DFT results

Al2PbBr6 (R3) was studied in LDA (remark: doubtful: it includes the strain energy of another functional's geometry), where its formation energy from the elements equals -1.2 eV atom⁻¹.